Computed values

## Cu6Sn5(110)/CaSe(100)
r2SCAN+rVV10 results
remark: this method failed a lab check: work of separation
separation work: 0.728 J/m²

## Lu2Ti2O7(100)/Ag2BaGeS4(001)
r2SCAN+rVV10 results
separation work: 0.99 J/m²
shortest interfacial contact distance: 2.16 Å
dipole-induced potential shift at the interface: -0.26 eV

## CaMoO4(001)/ZnP2(001)
r2SCAN+rVV10 results
separation work: 0.62 J/m²
shortest interfacial contact distance: 2.11 Å
dipole-induced potential shift at the interface: -0.53 eV

## PrNbO4(110)/CaZnF4(101)
r2SCAN+rVV10 results
separation work: 2.19 J/m²
shortest interfacial contact distance: 2.37 Å
dipole-induced potential shift at the interface: -0.480 eV

## Pbcm TlF(100) on F-43m GaN(110)
r2SCAN+rVV10 results
separation work: 0.72 J/m²
shortest interfacial contact distance: 1.90 Å
dipole-induced potential shift at the interface: -1.03 eV

## fcc Co(100)/NaTmS2(10-14)
r2SCAN+rVV10 results
remark: this method failed a lab check: work of separation
separation work: 1.26 J/m²

## Au(111) bonded to Na2O(111)
r2SCAN+rVV10 results
remark: this method failed a lab check: a work of adhesion's change between two substrates
ideal work of separation (W_sep): 0.66 J/m²
adhesion work (no more than twice the surface energy of the metal): 0.66 J/m²
Young–Dupré contact angle: 118 deg

## Sc2O3(100)/PtS(101)
r2SCAN+rVV10 results
separation work: 1.07 J/m²
shortest interfacial contact distance: 1.95 Å
dipole-induced potential shift at the interface: -0.54 eV